When a (010)-oriented surface of CaAuBiSe3 (No. 11) (8.1 Å thin film) is calculated with GW (G0W0 from PBEsol), the calculated direct gap Eg,dir is 2.168 eV.